PBEsol+DMFT gives MoIr in P4/mmm a max. long-lived d moment (PM state) of 0.065 Bohr magnetons, a largest instantaneous d-shell moment m_inst of 1.753 Bohr magnetons and a quasiparticle mass enhancement 1/Z of 1.070.
PBEsol+DMFT gives γ-Rh2SrAs2 a max. long-lived d moment (PM state) of 0.087 Bohr magnetons, a largest instantaneous d-shell moment m_inst of 1.208 Bohr magnetons and a quasiparticle mass enhancement 1/Z of 1.088.
PBEsol+DMFT predicts that Cd2Nb4TiZr in P-4m2 (periodic 1/1 multilayer) has a max. long-lived d moment (PM state) of 0.260 Bohr magnetons, a largest instantaneous d-shell moment m_inst of 1.788 Bohr magnetons and a quasiparticle mass enhancement 1/Z of 1.183.
PBEsol+DMFT predicts that Mo substituting for W in Sr2CoWO6 in P21/c (1 in 4) has a max. long-lived d moment (PM state) of 2.831 Bohr magnetons and a largest instantaneous d-shell moment m_inst of 2.869 Bohr magnetons.
PBEsol+DMFT predicts that MoTa4 in R-3m has a max. long-lived d moment (PM state) of 0.059 Bohr magnetons, a largest instantaneous d-shell moment m_inst of 1.717 Bohr magnetons and a quasiparticle mass enhancement 1/Z of 1.015.
PBEsol+DMFT predicts that Zn3Ni2Zr in P6/mmm has a max. long-lived d moment (PM state) of 0.065 Bohr magnetons, a largest instantaneous d-shell moment m_inst of 0.965 Bohr magnetons and a quasiparticle mass enhancement 1/Z of 1.149.
PBEsol+DMFT predicts that PdHF6 in C2/m (+1.5% biaxial strain parallel to (001)) has a max. long-lived d moment (PM state) of 0.581 Bohr magnetons and a largest instantaneous d-shell moment m_inst of 1.328 Bohr magnetons.
PBEsol+DMFT predicts that MgMn6Sn6 in P6/mmm has a max. long-lived d moment (PM state) of 2.465 Bohr magnetons and a largest instantaneous d-shell moment m_inst of 2.917 Bohr magnetons.
PBEsol+DMFT gives Bi2PdCs2 in Cmcm a max. long-lived d moment (PM state) of 0.005 Bohr magnetons and a largest instantaneous d-shell moment m_inst of 0.609 Bohr magnetons.
PBEsol+DMFT gives Ni3PtFeCu in P4mm a max. long-lived d moment (PM state) of 2.400 Bohr magnetons and a largest instantaneous d-shell moment m_inst of 2.692 Bohr magnetons.
PBEsol+DMFT predicts that RuCs2Cl6 in Fm-3m has a max. long-lived d moment (PM state) of 1.755 Bohr magnetons and a largest instantaneous d-shell moment m_inst of 2.134 Bohr magnetons.
PBEsol+DMFT predicts that Pd3CaB in P4mm has a max. long-lived d moment (PM state) of 0.008 Bohr magnetons, a largest instantaneous d-shell moment m_inst of 0.693 Bohr magnetons and a quasiparticle mass enhancement 1/Z of 1.008.
PBEsol+DMFT predicts that MoKCs2I6 in Fm-3m has a max. long-lived d moment (PM state) of 2.929 Bohr magnetons and a largest instantaneous d-shell moment m_inst of 3.147 Bohr magnetons.
PBEsol+DMFT predicts that MnCuNaSe2 in Cm (+1.6% biaxial strain parallel to (001)) has a max. long-lived d moment (PM state) of 4.760 Bohr magnetons and a largest instantaneous d-shell moment m_inst of 4.786 Bohr magnetons.
PBEsol+DMFT gives TlGaFe6 in P4/mmm (+1.5% biaxial strain parallel to (001)) a max. long-lived d moment (PM state) of 2.196 Bohr magnetons and a largest instantaneous d-shell moment m_inst of 2.527 Bohr magnetons.
PBEsol+DMFT gives NiS2 in P63mc (-1.2% uniaxial strain along [11-20]) a max. long-lived d moment (PM state) of 0.051 Bohr magnetons, a largest instantaneous d-shell moment m_inst of 1.112 Bohr magnetons and a quasiparticle mass enhancement 1/Z of 1.107.